PBEsol predicts that YCuO3 (yttrium copper oxide) [R-3c] (remark: doubtful: two programs disagree under PBEsol) has a reflectance at 589 nm of 34.69 % and an extinction coefficient at 589 nm of 1.799.
vdW-DF-cx predicts that V3B2 [P4/mbm] (-1.6% biaxial strain in the (001) plane) has a reflectance at 589 nm of 53.95 %, a refractive index at 589 nm of 3.768, an extinction coefficient at 589 nm of 3.162, a refractive index at 193 nm of 1.526 and an extinction coefficient at 193 nm of 2.729.
SCAN predicts that Hf3Zr2WSi6C12 [P31m] has a reflectance at 589 nm of 28.93 %, a refractive index at 589 nm of 3.058, an extinction coefficient at 589 nm of 0.862, a refractive index at 193 nm of 2.632 and an extinction coefficient at 193 nm of 2.232.
LDA gives Ga2SnBi2 intermetallic [I4/mmm] a reflectance at 589 nm of 83.80 %, a refractive index at 589 nm of 1.885, an extinction coefficient at 589 nm of 6.181, a refractive index at 193 nm of 0.350 and an extinction coefficient at 193 nm of 2.043.
r2SCAN predicts that CsCO3 [R-3c] has a reflectance at 589 nm of 1.856 %, a refractive index at 589 nm of 0.763, an extinction coefficient at 589 nm of 0.043, a refractive index at 193 nm of 1.533 and an extinction coefficient at 193 nm of 0.062.
PBEsol predicts that VCu5 intermetallic [P2/m] has a reflectance at 589 nm of 62.33 %, a refractive index at 589 nm of 4.189, an extinction coefficient at 589 nm of 4.189, a refractive index at 193 nm of 1.145 and an extinction coefficient at 193 nm of 2.050.
r2SCAN predicts that CdHg3STe3 [Pmm2] has a reflectance at 589 nm of 35.67 %, a refractive index at 589 nm of 3.479, an extinction coefficient at 589 nm of 1.253, a refractive index at 193 nm of 1.805 and an extinction coefficient at 193 nm of 1.980.
r2SCAN predicts that Pt4CoCuAl6 [I4/mmm] has a reflectance at 589 nm of 49.83 %, a refractive index at 589 nm of 2.622, an extinction coefficient at 589 nm of 2.791, a refractive index at 193 nm of 2.012 and an extinction coefficient at 193 nm of 1.738.
LDA gives Hf2VIn intermetallic [P4/mmm] a reflectance at 589 nm of 54.14 %, a refractive index at 589 nm of 4.461, an extinction coefficient at 589 nm of 3.014, a refractive index at 193 nm of 1.155 and an extinction coefficient at 193 nm of 2.039.
r2SCAN predicts that Hf2Ir2Co2InPb [P-4m2] has a reflectance at 589 nm of 48.20 %, a refractive index at 589 nm of 4.866, an extinction coefficient at 589 nm of 1.780, a refractive index at 193 nm of 1.728 and an extinction coefficient at 193 nm of 2.541.